DFT results

Na2BiAuCl6 [P1, #1]; r2SCAN+rVV10; zz component of the Bi electric-field-gradient tensor in its principal axis system -8.38 ×10²¹ V/m²; Bi quadrupolar coupling constant CQ (absolute value) 85.5 MHz; highest-frequency Bi NQR line 14.2 MHz
LaPtSnSi [P21/m]; r2SCAN meta-GGA; zz component of the Si electric-field-gradient tensor in its principal axis system -2.73 ×10²¹ V/m²; (Vxx − Vyy)/Vzz at the Si site 0.06
Ag2MgSnSe4 [I-42m]; r2SCAN+rVV10; zz component of the Sn electric-field-gradient tensor in its principal axis system 1.61 ×10²¹ V/m²; (Vxx − Vyy)/Vzz at the Sn site 0.00; zz component of the Se electric-field-gradient tensor in its principal axis system 28.7 ×10²¹ V/m²; (Vxx − Vyy)/Vzz at the Se site 0.12
K3GdP2 [Ibam, #72]; r2SCAN+rVV10; zz component of the Gd electric-field-gradient tensor in its principal axis system -13.6 ×10²¹ V/m²; (Vxx − Vyy)/Vzz at the Gd site 0.15; Gd quadrupolar coupling constant CQ (absolute value) 417 MHz; highest-frequency Gd NQR line 209 MHz; zz component of the P electric-field-gradient tensor in its principal axis system 2.64 ×10²¹ V/m²; (Vxx − Vyy)/Vzz at the P site 0.19
RbV5Se8 [C2/m, #12]; r2SCAN meta-GGA; zz component of the Rb electric-field-gradient tensor in its principal axis system 4.92 ×10²¹ V/m²; (Vxx − Vyy)/Vzz at the Rb site 0.32; Rb quadrupolar coupling constant CQ (absolute value) 15.9 MHz; highest-frequency Rb NQR line 8.08 MHz
U2PH2Se [P-3m1]; r2SCAN meta-GGA; zz component of the P electric-field-gradient tensor in its principal axis system -0.77 ×10²¹ V/m²; (Vxx − Vyy)/Vzz at the P site 0.00; zz component of the H electric-field-gradient tensor in its principal axis system -0.50 ×10²¹ V/m²; (Vxx − Vyy)/Vzz at the H site 0.00; H quadrupolar coupling constant CQ (absolute value) 0.035 MHz; highest-frequency H NQR line 0.026 MHz
CrRh7 [Fm-3m, #225]; r2SCAN meta-GGA; zz component of the Cr electric-field-gradient tensor in its principal axis system 0.00 ×10²¹ V/m²
CH7N9 [P21/c, #14]; r2SCAN+rVV10; zz component of the C electric-field-gradient tensor in its principal axis system 2.58 ×10²¹ V/m²; (Vxx − Vyy)/Vzz at the C site 0.12
NaBeN [Cmce, #64]; r2SCAN meta-GGA; zz component of the Na electric-field-gradient tensor in its principal axis system -0.28 ×10²¹ V/m²; (Vxx − Vyy)/Vzz at the Na site 0.17; Na quadrupolar coupling constant CQ (absolute value) 0.706 MHz; highest-frequency Na NQR line 0.354 MHz; zz component of the Be electric-field-gradient tensor in its principal axis system 1.25 ×10²¹ V/m²; (Vxx − Vyy)/Vzz at the Be site 0.15
CaAu [Cmcm]; r2SCAN meta-GGA; zz component of the Ca electric-field-gradient tensor in its principal axis system -0.32 ×10²¹ V/m²; (Vxx − Vyy)/Vzz at the Ca site 0.97; Ca quadrupolar coupling constant CQ (absolute value) 0.315 MHz; highest-frequency Ca NQR line 0.061 MHz
Cs2KBO3 [C2, #5]; r2SCAN meta-GGA; zz component of the K electric-field-gradient tensor in its principal axis system 4.76 ×10²¹ V/m²; (Vxx − Vyy)/Vzz at the K site 0.66; K quadrupolar coupling constant CQ (absolute value) 6.94 MHz; highest-frequency K NQR line 3.71 MHz; zz component of the B electric-field-gradient tensor in its principal axis system 2.56 ×10²¹ V/m²; (Vxx − Vyy)/Vzz at the B site 0.04
BiAsO3 [P21/c, #14]; r2SCAN meta-GGA; zz component of the Bi electric-field-gradient tensor in its principal axis system -43.1 ×10²¹ V/m²; (Vxx − Vyy)/Vzz at the Bi site 0.38; Bi quadrupolar coupling constant CQ (absolute value) 439 MHz; highest-frequency Bi NQR line 72.4 MHz; zz component of the As electric-field-gradient tensor in its principal axis system -24.7 ×10²¹ V/m²; (Vxx − Vyy)/Vzz at the As site 0.23
AgBiTe2 [R-3m, #166]; r2SCAN+rVV10; zz component of the Te electric-field-gradient tensor in its principal axis system 1.57 ×10²¹ V/m²; (Vxx − Vyy)/Vzz at the Te site 0.00
Tl3Pu3HfTe8 [R-3m]; r2SCAN+rVV10; zz component of the Tl electric-field-gradient tensor in its principal axis system -3.95 ×10²¹ V/m²; (Vxx − Vyy)/Vzz at the Tl site 0.46; zz component of the Hf electric-field-gradient tensor in its principal axis system -3.04 ×10²¹ V/m²; (Vxx − Vyy)/Vzz at the Hf site 0.00; Hf quadrupolar coupling constant CQ (absolute value) 248 MHz; highest-frequency Hf NQR line 53.1 MHz
UVCl6 [C2/m, #12]; r2SCAN+U+rVV10; zz component of the V electric-field-gradient tensor in its principal axis system -0.44 ×10²¹ V/m²; (Vxx − Vyy)/Vzz at the V site 0.56; V quadrupolar coupling constant CQ (absolute value) 0.549 MHz; highest-frequency V NQR line 0.114 MHz
Ba10(PO4)6S [P-3]; r2SCAN meta-GGA; zz component of the P electric-field-gradient tensor in its principal axis system 0.51 ×10²¹ V/m²; (Vxx − Vyy)/Vzz at the P site 0.37; zz component of the S electric-field-gradient tensor in its principal axis system 4.10 ×10²¹ V/m²; (Vxx − Vyy)/Vzz at the S site 0.00; S quadrupolar coupling constant CQ (absolute value) 6.89 MHz; highest-frequency S NQR line 3.44 MHz
AgIn4Sn4 [I-42m, #121]; r2SCAN meta-GGA; zz component of the Ag electric-field-gradient tensor in its principal axis system 0.58 ×10²¹ V/m²; (Vxx − Vyy)/Vzz at the Ag site 0.00; zz component of the In electric-field-gradient tensor in its principal axis system -3.21 ×10²¹ V/m²; (Vxx − Vyy)/Vzz at the In site 0.09; In quadrupolar coupling constant CQ (absolute value) 59.8 MHz; highest-frequency In NQR line 9.97 MHz
Mg5PdAu2 [Pbam, #55]; r2SCAN meta-GGA; zz component of the Pd electric-field-gradient tensor in its principal axis system -1.50 ×10²¹ V/m²; (Vxx − Vyy)/Vzz at the Pd site 0.53; Pd quadrupolar coupling constant CQ (absolute value) 24.0 MHz; highest-frequency Pd NQR line 6.86 MHz
Pd4SnSb [C2/m, #12]; r2SCAN meta-GGA; zz component of the Sn electric-field-gradient tensor in its principal axis system 21.0 ×10²¹ V/m²; (Vxx − Vyy)/Vzz at the Sn site 0.64; zz component of the Sb electric-field-gradient tensor in its principal axis system 16.8 ×10²¹ V/m²; (Vxx − Vyy)/Vzz at the Sb site 0.70; Sb quadrupolar coupling constant CQ (absolute value) 221 MHz; highest-frequency Sb NQR line 61.3 MHz
Na2BiPuS4 [P2/m, #10]; r2SCAN meta-GGA; zz component of the Bi electric-field-gradient tensor in its principal axis system 4.52 ×10²¹ V/m²; (Vxx − Vyy)/Vzz at the Bi site 0.50; Bi quadrupolar coupling constant CQ (absolute value) 46.1 MHz; highest-frequency Bi NQR line 7.52 MHz
CuMnTe3 [P-1, #2]; r2SCAN meta-GGA; zz component of the Cu electric-field-gradient tensor in its principal axis system -2.22 ×10²¹ V/m²; (Vxx − Vyy)/Vzz at the Cu site 0.37; Cu quadrupolar coupling constant CQ (absolute value) 11.8 MHz; highest-frequency Cu NQR line 6.03 MHz; zz component of the Mn electric-field-gradient tensor in its principal axis system -1.17 ×10²¹ V/m²; (Vxx − Vyy)/Vzz at the Mn site 0.61
FrPaBr6 [R-3m, #166]; r2SCAN+rVV10; zz component of the Fr electric-field-gradient tensor in its principal axis system 5.78 ×10²¹ V/m²; (Vxx − Vyy)/Vzz at the Fr site 0.00; zz component of the Pa electric-field-gradient tensor in its principal axis system -3.95 ×10²¹ V/m²; (Vxx − Vyy)/Vzz at the Pa site 0.00; zz component of the Br electric-field-gradient tensor in its principal axis system 7.49 ×10²¹ V/m²; (Vxx − Vyy)/Vzz at the Br site 0.46
Y3Ni2Ga7 [Cmmm, #65]; r2SCAN meta-GGA; zz component of the Ni electric-field-gradient tensor in its principal axis system -1.65 ×10²¹ V/m²; (Vxx − Vyy)/Vzz at the Ni site 0.00; Ni quadrupolar coupling constant CQ (absolute value) 6.46 MHz; highest-frequency Ni NQR line 3.23 MHz
Mg(BF4)2 [C2/m, #12]; r2SCAN+rVV10; zz component of the Mg electric-field-gradient tensor in its principal axis system 0.47 ×10²¹ V/m²; (Vxx − Vyy)/Vzz at the Mg site 0.64; Mg quadrupolar coupling constant CQ (absolute value) 2.26 MHz; highest-frequency Mg NQR line 0.635 MHz; zz component of the B electric-field-gradient tensor in its principal axis system -0.79 ×10²¹ V/m²; (Vxx − Vyy)/Vzz at the B site 0.05
LaRh2PdB [P4/mmm, #123]; r2SCAN meta-GGA; zz component of the La electric-field-gradient tensor in its principal axis system -0.50 ×10²¹ V/m²; (Vxx − Vyy)/Vzz at the La site 0.00; La quadrupolar coupling constant CQ (absolute value) 2.51 MHz; highest-frequency La NQR line 0.538 MHz; zz component of the Rh electric-field-gradient tensor in its principal axis system -4.71 ×10²¹ V/m²; (Vxx − Vyy)/Vzz at the Rh site 0.81
Na2SrNpF8 [I-4m2, #119]; r2SCAN+U; zz component of the Sr electric-field-gradient tensor in its principal axis system -1.72 ×10²¹ V/m²; (Vxx − Vyy)/Vzz at the Sr site 0.00; Sr quadrupolar coupling constant CQ (absolute value) 12.7 MHz; highest-frequency Sr NQR line 2.11 MHz; zz component of the F electric-field-gradient tensor in its principal axis system 3.91 ×10²¹ V/m²; (Vxx − Vyy)/Vzz at the F site 0.09
MgTi4S8 [R-3m, #166]; r2SCAN meta-GGA; zz component of the Mg electric-field-gradient tensor in its principal axis system -0.09 ×10²¹ V/m²; (Vxx − Vyy)/Vzz at the Mg site 0.00; Mg quadrupolar coupling constant CQ (absolute value) 0.442 MHz; highest-frequency Mg NQR line 0.133 MHz
BaLaPd10 [Pmmm, #47]; r2SCAN meta-GGA; zz component of the Ba electric-field-gradient tensor in its principal axis system 6.95 ×10²¹ V/m²; (Vxx − Vyy)/Vzz at the Ba site 0.18; Ba quadrupolar coupling constant CQ (absolute value) 39.7 MHz; highest-frequency Ba NQR line 19.9 MHz; zz component of the La electric-field-gradient tensor in its principal axis system 10.2 ×10²¹ V/m²; (Vxx − Vyy)/Vzz at the La site 0.02
La3RhAg2In3 [P-62m, #189]; r2SCAN meta-GGA; zz component of the La electric-field-gradient tensor in its principal axis system 7.08 ×10²¹ V/m²; (Vxx − Vyy)/Vzz at the La site 0.12; La quadrupolar coupling constant CQ (absolute value) 35.3 MHz; highest-frequency La NQR line 7.55 MHz; zz component of the Rh electric-field-gradient tensor in its principal axis system -5.88 ×10²¹ V/m²; (Vxx − Vyy)/Vzz at the Rh site 0.00
Fe2Rh6Ir [C2/m]; r2SCAN meta-GGA; zz component of the Fe electric-field-gradient tensor in its principal axis system -0.38 ×10²¹ V/m²
ordered Cs0.5Rb0.5InCl4 [I-4, #82]; r2SCAN+rVV10; zz component of the Cs electric-field-gradient tensor in its principal axis system -0.03 ×10²¹ V/m²; (Vxx − Vyy)/Vzz at the Cs site 0.00; Cs quadrupolar coupling constant CQ (absolute value) 0.0025 MHz; highest-frequency Cs NQR line 0.0005 MHz; zz component of the Rb electric-field-gradient tensor in its principal axis system 0.102 ×10²¹ V/m²; (Vxx − Vyy)/Vzz at the Rb site 0.00
YAuSnSeS2 [Cmcm]; r2SCAN+rVV10; zz component of the Y electric-field-gradient tensor in its principal axis system 5.44 ×10²¹ V/m²; (Vxx − Vyy)/Vzz at the Y site 0.14; zz component of the Sn electric-field-gradient tensor in its principal axis system 22.1 ×10²¹ V/m²; (Vxx − Vyy)/Vzz at the Sn site 0.18; zz component of the Se electric-field-gradient tensor in its principal axis system -16.3 ×10²¹ V/m²; (Vxx − Vyy)/Vzz at the Se site 0.33